Calculated properties

Calculations on monoclinic Zr2Mo4C3As3 (C2/c, No. 15) with DFT-r2SCAN yield an energy above hull of 80 meV/atom, a cohesive energy of 5.94 eV/atom, a states at Fermi level of 0.44 per eV per atom, an unenhanced Sommerfeld coefficient of 12.4 mJ/(mol K²) and a density of 8.03 g/cm³.